Calculated properties

With BEEF-vdW, we obtain for monoclinic ordered Al₀.₇₅Ga₀.₂₅SI (Cm) a unit cell volume of 785.7 Å³, a number of atoms in the cell of 24 and a volume per atom of 32.74 Å³. Calculations on hexagonal O1 S3 Zn4 (P6₃mc) with PET-MAD-S 1.6 (machine-learned potential) yield a cell volume (16 atoms) of 277.4 Å³. With r2SCAN+rVV10, we obtain for Cs2Hg3Te4 (Ibam) a volume of the conventional unit cell of 1373 Å³ and a number of atoms in the cell of 36. With r2SCAN+rVV10, we obtain for orthorhombic Li2 Mn1 Te2 (Ibam) a cell volume V (20 atoms) of 477.8 Å³. Calculations on cubic Li8 Po3 Te1 (Pm-3m) with DFT-HSE06 yield a volume of the conventional unit cell of 290.8 Å³ and a number of formula units Z of 1. Calculations on Bi4Sb2Te9 (Cm) with PET-OMat-S+D3(BJ) (machine-learned potential) yield a unit cell volume (30 atoms) of 998.0 Å³. Calculations on cubic Co2 Nb1 Si1 (Fm-3m) with DFT-PBEsol yield a cell volume of 195.3 Å³, a number of atoms in the cell of 16 and a volume per atom of 12.21 Å³. Calculations on trigonal As2 Be2 Sr1 (P-3m1) with DFT-PBE yield a cell volume of 96.20 Å³ and a number of formula units Z of 1. With r2SCAN+SOC, we obtain for cubic Cu4 Hf1 Pd1 (F-43m) a unit cell volume (24 atoms) of 318.8 Å³. Calculations on rhombohedral C1 Cl2 Nb2 (R-3m) with r2SCAN+D3 yield a cell volume V (hexagonal axes) of 250.2 Å³ and a number of formula units Z of 3. With DFT-PBEsol, we obtain for pyrochlore Lu₂Zr₂O₇ a cell volume of 1092 Å³ and a number of formula units Z of 8. With DFT-r2SCAN, we obtain for monoclinic As1 Na1 O5 Ti1 (P2₁/c) a volume of the unit cell of 385.6 Å³ and a number of atoms in the cell of 32.